| Formula | Space group | Case | Method | Remark | Surface energy γ [J m-2] |
|---|---|---|---|---|---|
| CdBe3Se4 | I-42m | (102) surface | r²SCAN | - | 0.42 |
| Sr₃Sn₂O₇(001) surface | I4/mmm, No. 139 | terminated by O over Sr | r²SCAN | - | 0.86 |
| BaMg₅Pt₂(010) surface | Immm, No. 71 | 4.1 Å thick film | LDA | doubtful: it includes the strain energy of another functional's geometry | 0.86 |
| InGaAs2 | I-42d | (110) surface, 8.3 Å film | PBEsol | - | 0.60 |
| PbMg₁₅Te₈S₈(101̄) surface | C2, No. 5 | - | r²SCAN | - | 0.63 |
| ZrGeO₄ (zirconium orthogermanate) | I4₁/a, No. 88 | (001) facet | r²SCAN | - | 1.14 |
| CaYHf2N4 | P2/m | (10-1) surface | r²SCAN | - | 1.29 |
| YCrS₃(121) surface | Pnma, No. 62 | terminated by 3 S over S | r²SCAN | - | 0.80 |
| ZrTe2 | C2/m | (010) surface, 7.7 Å film | PBEsol | - | 0.94 |
| Ag₂MgCl₄(311) surface | Fd3̄m, No. 227 | - | r²SCAN+rVV10 | perhaps lowered by a distortion | 0.38 |
| In3AlN4 | I-42m | (110) surface | r²SCAN | - | 1.74 |
| Rb2CrCl4 | I4/mmm | (100) surface, 9.9 Å film | MACE-MPA-0 (machine-learned potential) | - | 0.19 |
| alpha-iron tetraphosphide(010) surface | - | terminated by a half-occupied layer of Fe over 2 P, 2 P and Fe | r²SCAN | - | 1.70 |
| ZrB₁₂ (zirconium dodecaboride) | Fm3̄m, No. 225 | (001) facet, 3.7 Å thick film | LDA | doubtful: it includes the strain energy of another functional's geometry | 4.02 |
| Pr3AlN | Pm-3m | (111) surface, ending in half a plane of N over Pr3Al | r²SCAN+rVV10 | - | 1.44 |
| Mn₄Ir₂PtGa(112) surface | Imm2, No. 44 | - | r²SCAN | - | 1.85 |